Calculated properties

[r²SCAN] K₂W₃O₉(TeO₃) (space group No. 14): unit cell volume (Z = 4) = 1089 Å³, volume per atom = 15.12 Å³
[r2SCAN+U] NpPuO₅ (space group No. 15): unit cell volume = 450.8 Å³, number of formula units Z = 4, volume per atom = 16.10 Å³
[r2SCAN+D3(BJ)] Li₂IrBr₂Cl₄ (space group No. 2): unit cell volume = 193.0 Å³, number of formula units Z = 1
[r2SCAN+D4] Hf₂SiAsTe₂ (space group No. 115): unit cell volume (6 atoms) = 139.3 Å³
[OFR2] Cu₂GaAlS₄ (space group No. 121): unit cell volume = 291.2 Å³, number of formula units Z = 2, volume per atom = 18.20 Å³
[SG4] HfTa3W4 (space group P4/mmm): unit cell volume = 135.1 Å³, number of atoms in the cell = 8
[r²SCAN] chalcopyrite CdSiAs2 (space group I-42d): unit cell volume (16 atoms) = 382.6 Å³, volume per atom = 23.91 Å³
[r2SCAN+rVV10] C₁₇H₁₄BrNO₄ (space group No. 2): unit cell volume = 715.6 Å³, number of formula units Z = 2
[GGA-PBEsol] Mg₂Ru₃In (space group No. 65): unit cell volume (Z = 2) = 183.3 Å³, volume per atom = 15.28 Å³
[PET-OMat-S (machine-learned potential)] Ta₄V₃CrFe₄ (space group No. 10): unit cell volume = 165.1 Å³, number of formula units Z = 1
[r²SCAN] Sn (space group Fm-3m): unit cell volume (4 atoms) = 109.0 Å³
[GAM] Ba₈Sr₃CaN₄Bi₄ (space group No. 139): unit cell volume = 1372 Å³, number of formula units Z = 2
[r²SCAN] YAgSTe (space group No. 4): unit cell volume = 205.9 Å³, number of formula units Z = 2
[GGA-PBE] Cd₇ZnS₄Te₄ (space group No. 160): unit cell volume (hexagonal axes) = 1422 Å³, number of formula units Z = 3
[r²SCAN] TiCr₂SiB₄ (space group No. 47): unit cell volume = 70.40 Å³, number of atoms in the cell = 8
[LDA] In₃Ge (space group No. 225): unit cell volume (16 atoms) = 369.9 Å³, volume per atom = 23.12 Å³
[r²SCAN] CoIr₃Ni₂Si₃ (space group No. 156): unit cell volume (9 atoms) = 123.0 Å³
[HSE06] Bi₃InO₇ (space group No. 20): unit cell volume = 632.3 Å³, number of atoms in the cell = 44
[r2SCAN+rVV10] K₃Ir₄As₄ (space group No. 217): unit cell volume (Z = 2) = 449.5 Å³
[GGA-PBEsol] Al₄Sb₃P (space group No. 215): unit cell volume = 213.5 Å³, number of formula units Z = 1, volume per atom = 26.69 Å³
[GFN1-xTB (tight binding)] Si₂Ge₃ (space group No. 12): unit cell volume = 467.3 Å³, number of formula units Z = 4
[r²SCAN] Mg₂ZrRh (space group No. 139): unit cell volume (16 atoms) = 311.5 Å³
[LDA] BaSrIn₄P₄ (space group No. 10): unit cell volume = 260.1 Å³, number of formula units Z = 1
[LDA] TaNbN₂ (space group No. 44): unit cell volume = 84.06 Å³, number of formula units Z = 2
[MACE-MPA-0 (machine-learned potential)] TiRuO₄ (space group No. 113): unit cell volume = 129.8 Å³, number of formula units Z = 2
[r²SCAN] CaGa2O4 (space group Fd-3m): unit cell volume (56 atoms) = 657.4 Å³
[GFN1-xTB (tight binding)] GeSi7 (space group Cmm2): unit cell volume = 374.1 Å³, number of formula units Z = 2
[GGA-PBEsol] cubic VN: unit cell volume (8 atoms) = 68.19 Å³
[PET-OMAD-S+D3(BJ) (machine-learned potential)] Li₂TaNbO₆ (space group No. 146): unit cell volume (hexagonal axes) = 306.9 Å³, number of atoms in the cell = 30, volume per atom = 10.23 Å³
[GGA-PBE] rock-salt ScP: unit cell volume = 150.2 Å³, number of atoms in the cell = 8
[r²SCAN] Cs₈ZnIn₁₀ (space group No. 126): unit cell volume = 1776 Å³, number of atoms in the cell = 38
[r²SCAN] Pb3ZnS2Se2 (space group R3m): unit cell volume (hexagonal axes, Z = 3) = 621.9 Å³